{"compound": "monoclinic RuPd2NiSi4", "space_group": "Pm, monoclinic", "method": "vdW-DF3-opt1", "volume of the conventional unit cell [Å³]": 109.9, "number of atoms in the cell": 8}
{"compound": "monoclinic Y6RuGa", "space_group": "P21/m, monoclinic", "method": "r2SCAN", "unit-cell volume [Å³]": 449.1, "number of formula units Z": 2, "volume per atom [Å³]": 28.07}